{"formula": "CoAl7O12", "sg": "No. 148", "xc": "DFT (r2SCAN)", "unit-cell volume (hexagonal axes) [Å³]": 1020, "number of atoms in the cell": 120}
{"formula": "SrPbH2O2ClBr", "sg": "P3m1", "xc": "DFT (r2SCAN)", "cell volume (8 atoms) [Å³]": 155.7, "volume per atom [Å³]": 19.47}